Computed values

With r2SCAN with independent particles and G0W0's gap, we obtain for Ca3MoO6 [P2_1/c] an Abbe number of 22.2, a spread in the absorption edge across light polarizations of 0.06 eV, an ε∞ (IPA) of 4.32, a theoretical maximum solar cell efficiency for a film 500 nm thick of 0.0 % and a linear absorption coefficient at a wavelength of 589 nm of 0.00 per μm.